| Crystal | Space group | Method | Remark | Result |
|---|---|---|---|---|
| K3Ta2NbO9 | Cmmm | DFT-HSE06 | - | cell volume 379.6 Å³; number of formula units Z 2; volume per atom 12.65 Å³ |
| double perovskite CaO₆Sr₂Te | - | DFT-r2SCAN | - | unit cell volume (20 atoms) 279.0 Å³ |
| CdHg₄SnSr₂ | R-3m | PET-OMAD-S (machine-learned potential) | - | unit cell volume (hexagonal axes) 609.7 Å³; number of formula units Z 3 |
| La2MnPd3P4 | P-4m2 | HISS | not the ground state; doubtful | volume of the unit cell (10 atoms) 181.6 Å³ |